{"compound": "Ba3RhC4", "space_group": "C2/m", "method": "r2SCAN", "field gradient Vzz (Rh) [×10²¹ V/m²]": -24.5, "field gradient's asymmetry (Rh)": 0.14}
{"compound": "Sr4BiAsO", "space_group": "I4mm", "method": "r2SCAN+rVV10 and r2SCAN", "elastic constant (C11) [GPa]": 93.0, "elastic constant (C12) [GPa]": 25.4, "elastic constant (C13) [GPa]": 23.2, "elastic constant (C33) [GPa]": 75.5, "elastic constant (C44) [GPa]": 27.6, "elastic constant (C66) [GPa]": 34.6}
{"compound": "monolayer MoSi2N4 contacted by V(110)", "method": "r2SCAN+rVV10", "unrelaxed work of separation [J/m²]": 1.05, "spacing [Å]": 2.28, "work function of the contact [eV]": 5.12, "change of vacuum level on adding the sheet [eV]": -1.62}
{"compound": "Li2CN2", "space_group": "I4/mmm", "method": "GW (G0W0 from r2SCAN)", "calculated band gap [eV]": 6.4}
{"compound": "tetragonal Ga2AsP(100) [zincblende (110)] covered by cubic Fe(110)", "method": "r2SCAN+rVV10", "shortest distance across [Å]": 2.28, "interface dipole [eV]": 0.654}
{"compound": "ScBr2Cl", "space_group": "P1", "method": "rVV10", "lowest optical phonon at the zone centre (negative if imaginary) [cm⁻¹]": 55.91}
{"compound": "chalcopyrite silver thiogallate", "space_group": "I-42d", "system": "Eu-for-Ag substitution (Eu_{Ag}), optimal growth conditions for forming the defect", "method": "r2SCAN with HSE06 band edges", "remark": "further charges may be stable", "formation energy with Fermi level in mid gap [eV]": 1.19}
{"compound": "PdIn2", "space_group": "I4/mcm", "system": "+0.8% biaxial strain in the (100) plane", "method": "r2SCAN", "remark": "without LO-TO splitting", "top optical phonon [cm⁻¹]": 191}
{"compound": "Fe5ZnAl2", "space_group": "I4/mmm", "method": "r2SCAN", "quadrupole coupling size (Al) [MHz]": 3.17, "highest NQR line (Al) [MHz]": 0.935}
{"compound": "CaAu(SeO3)2", "space_group": "C2/c", "method": "HSE06", "calculated band gap [eV]": 2.3}
{"compound": "B1 zirconium carbide", "method": "PET-OMat, Reuss's bound at 300 K, on a structure that the potential relaxed and DFT didn't", "bulk modulus [GPa]": 207, "measured": "bulk modulus 206 GPa (298 K)"}
{"compound": "Ca4MgCu", "space_group": "F-43m", "method": "r2SCAN", "mean Bader basin volume (Ca) [Å³]": 21.0, "mean Bader basin volume (Mg) [Å³]": 55.0, "mean Bader basin volume (Cu) [Å³]": 54.2}
{"compound": "C11H12Cl2", "space_group": "P-1", "method": "r2SCAN+rVV10 shifted to the HSE06 gap", "onset of direct absorption at 1 per μm [eV]": 5.28, "calculated onset above band gap [eV]": 0.11, "onset of direct absorption at 10 per μm [eV]": 5.33, "direct absorption at 589 nm [per μm]": 0.00, "efficiency of an ideal solar cell 0.5 μm thick by direct absorption [%]": 0.0}
{"compound": "YBi(PO4)2", "space_group": "I-4m2", "method": "r2SCAN", "highest phonon frequency [cm-1]": 1167, "highest longitudinal phonon frequency at gamma [cm-1]": 1167, "mean phonon frequency [cm-1]": 460, "Debye temperature of the mean phonon frequency [K]": 882, "widest phonon gap [cm-1]": 298, "zero point energy [meV/atom]": 85.5}
{"compound": "C11H8CdClN3S", "space_group": "P-1", "method": "r2SCAN+rVV10", "calculated least direct gap [eV]": 2.86}
{"compound": "BaLa5Se8", "space_group": "I-4", "method": "r2SCAN+rVV10", "mean Bader charge (Ba) [e]": 1.36, "mean Bader charge (La) [e]": 1.78, "mean Bader charge (Se) [e]": -1.28}
{"compound": "ScAsS", "space_group": "Pnma", "method": "r2SCAN with spin–orbit coupling", "valence spin splitting [meV]": 0.00, "valence spin splitting coefficient α [eV Å]": 0.00, "conduction spin splitting [meV]": 0.00, "conduction spin splitting coefficient α [eV Å]": 0.00}
{"compound": "Gd10S19", "space_group": "P42/n", "method": "r2SCAN", "net moment [μB per atom]": 0.0}
{"compound": "NbFeIrPt", "space_group": "I-4m2", "method": "r2SCAN", "interband ε2 (0.5 eV)": 30, "interband ε2 (0.75 eV)": 28, "interband ε2 (1 eV)": 19, "interband ε2 (1.25 eV)": 19, "interband ε2 (1.5 eV)": 27, "interband ε2 (2 eV)": 31}
{"compound": "C9H13ClN2O2", "space_group": "P-1", "method": "r2SCAN+rVV10", "elastic constant (C11) [GPa]": 18.8, "elastic constant (C12) [GPa]": 5.7, "elastic constant (C13) [GPa]": 6.8, "elastic constant (C22) [GPa]": 20.9, "elastic constant (C23) [GPa]": 10.1, "elastic constant (C33) [GPa]": 28.3}
{"compound": "Ba2SrPd", "space_group": "Immm", "method": "r2SCAN+rVV10", "exfoliation energy [meV/Å²]": 38.2, "exfoliation energy [meV/atom]": 268, "layer states at Fermi level [per eV per atom]": 1.03, "layer work function [eV]": 2.22, "layer thickness between outermost nuclei [Å]": 4.23}
{"compound": "Sc4CoAl", "space_group": "F-43m", "method": "r2SCAN", "remark": "the magnetic order is undecided", "largest atomic moment [μB]": 0.38, "magnetisation [T]": 0.03, "size of the spin polarisation at Fermi level [%]": 20, "lead of parallel spins over the best other order [meV per magnetic atom]": -1}
{"compound": "Rh6Sn5B2", "space_group": "P-62m", "method": "PBEsol with spin–orbit coupling", "superconducting temperature at other mu star (0.10) [K]": 0.00, "superconducting temperature at other mu star (0.16) [K]": 0.00}
{"compound": "FeCo5Pt4", "space_group": "Amm2", "method": "BEEF-vdW", "net moment [μB per atom]": 1.3}
{"compound": "Ca5Ga2As6", "space_group": "Pbam", "system": "H in an interstitial position (H_{i}), optimal growth conditions for forming the defect", "method": "r2SCAN with HSE06 band edges", "remark": "further charges may be stable", "formation energy with Fermi level in mid gap [eV]": 1.32}
{"compound": "Ca8Au2Bi", "space_group": "C2/m", "method": "r2SCAN", "remark": "elastically unstable", "elastic constant (C11) [GPa]": 55.6, "elastic constant (C12) [GPa]": 19.8, "elastic constant (C13) [GPa]": 18.2, "elastic constant (C22) [GPa]": 57.3, "elastic constant (C23) [GPa]": 19.6, "elastic constant (C33) [GPa]": 43.4}
{"compound": "beta-tellurium monoiodide", "system": "neutral antisite I on the Te sublattice (I_{Te}) (3-fold site), in the iodine-rich limit, using a cell of 24 atoms", "method": "PBEsol+D3", "remark": "doubtful: it includes the strain energy of another functional's geometry", "defect formation energy [eV]": 0.0}
{"compound": "Y2MnCo2", "space_group": "Immm", "method": "HISS", "remark": "doubtful: it relaxed to a cell whose proportions differ from the given one's by over 8%", "volume [Å³ per atom]": 22}
{"compound": "ZrPd3Zn2", "space_group": "P4/mmm", "method": "r2SCAN", "energy of formation [eV per atom]": -0.6}
{"compound": "junction between K0.5Ag0.5Nb0.5Sb0.5O3 and PbZrO3 grown on NdScO3(001)", "method": "a dielectric-dependent hybrid with spin–orbit coupling", "hole barrier from the first layer into the second [eV]": -0.871, "calculated first layer's gap [eV]": 4.033, "calculated second layer's gap [eV]": 3.316}
{"compound": "Ba4YCuW2O12", "space_group": "R-3m", "method": "r2SCAN", "volume [Å³ per atom]": 14}
{"compound": "ordered YGa1.5Al1.5", "space_group": "R-3m", "method": "r2SCAN", "unscreened plasma energy of free electrons [eV]": 3.50, "least unscreened plasma energy over polarisations [eV]": 3.30, "lowest plasmon [eV]": 14.39, "plasmonic quality −ε1/ε2 at 633 nm": 0.29, "sunlight absorbed by an opaque piece [%]": 33, "daylight through a 10 nm film [%]": 14}